At the r²SCAN level, TiRh2Si in I4/mmm shows a unit-cell volume of 108.7 Å³ and a number of formula units Z of 2. According to vdW-DF-cx, B2 nickel monoaluminide in Pm-3m has a unit-cell volume of 23.63 Å³ and a number of formula units Z of 1. At the r²SCAN level, Sc5LuSe4O4 in P-1 shows a unit-cell volume (14 atoms) of 239.7 Å³. At the r²SCAN level, Sr3Au4Ga2 in C2/m shows a unit-cell volume of 443.3 Å³, a number of formula units Z of 2 and a volume per atom of 24.63 Å³. According to LDA, ScIn5N6 in P31m has a unit-cell volume of 177.3 Å³ and a number of formula units Z of 1. At the revTPSS level, forsterite (Mg2SiO4) in Pnma shows a unit-cell volume of 292.9 Å³ and a number of atoms in the cell of 28. According to GGA-PBEsol, ZnNi7 in Fm-3m has a unit-cell volume (32 atoms) of 339.2 Å³ and a volume per atom of 10.60 Å³. At the r2SCANh level, Ba2PdSe in R-3m shows a unit-cell volume (hexagonal axes) of 429.7 Å³ and a number of formula units Z of 3. At the r2SCAN+rVV10 level, KTl2MnCl5 in P4/mmm shows a unit-cell volume (9 atoms) of 259.6 Å³ and a volume per atom of 28.84 Å³. According to PET-OMat-S (machine-learned potential), Ga3NAs2 in I-4m2 has a unit-cell volume (12 atoms) of 229.6 Å³. According to r²SCAN, cesium hexafluorohafnate in P-3m1 has a unit-cell volume (Z = 1) of 175.8 Å³ and a volume per atom of 19.53 Å³. At the GGA-PBEsol level, PtAg3Ga4 in R3 shows a unit-cell volume (hexagonal axes) of 386.1 Å³ and a number of formula units Z of 3. At the optB86b-vdW level, GaAgLa2 in Fm-3m shows a unit-cell volume (16 atoms) of 428.8 Å³. At the GGA-PBEsol level, NbCrVC3 in C2 shows a unit-cell volume of 113.5 Å³, a number of formula units Z of 2 and a volume per atom of 9.459 Å³. According to r²SCAN, vacancy-ordered double perovskite Cs2WCl6 in Fm-3m has a unit-cell volume of 1091 Å³ and a number of atoms in the cell of 36. According to MACE-MPA-0 (machine-learned potential), CaGe4O4 in I41/amd has a unit-cell volume (Z = 4) of 840.9 Å³ and a volume per atom of 23.36 Å³. At the optB88-vdW level, Re2W2Se7Te in Pm shows a unit-cell volume of 263.8 Å³ and a number of atoms in the cell of 12. At the SevenNet-0 (machine-learned potential) level, Ge2SiN4 in Cc shows a unit-cell volume of 305.9 Å³ and a number of atoms in the cell of 28. At the GGA-PBE level, Pt3Cs2S2Se2 in Fmm2 shows a unit-cell volume (Z = 4) of 1098 Å³. At the r²SCAN level, Ni3Ba3As4 in P2/m shows a unit-cell volume (10 atoms) of 240.8 Å³. According to GGA-PBEsol, NiCoGeSi in Pmn21 has a unit-cell volume (Z = 2) of 97.75 Å³. At the LDA level, Mg6Ga3Si2Ge in C2 shows a unit-cell volume of 458.1 Å³ and a number of atoms in the cell of 24. According to r²SCAN, MgRb2Cl2Br2 in I4/mmm has a unit-cell volume of 429.1 Å³ and a number of formula units Z of 2. According to GGA-PBEsol, CdHgZn2Te4 in R3m has a unit-cell volume (hexagonal axes) of 745.4 Å³, a number of formula units Z of 3 and a volume per atom of 31.06 Å³.